Computed values

| formula | symmetry | theory | result |
|---|---|---|---|
| Ag₂Ga₆Al | R3, no. 146 | DFT (r2SCAN) | resistivity times mean free path along worst axis 10.9 ×10⁻¹⁶ Ω m² |
| BaLaMnO₄ | Pnma, no. 62 | r2SCAN+U | bulk over shear modulus 1.98; longitudinal sound speed 5.75 km/s; transverse sound speed 3.16 km/s; mean sound speed 3.52 km/s; Debye temperature 428 K; minimum lattice thermal conductivity 1.1 W/(m K) |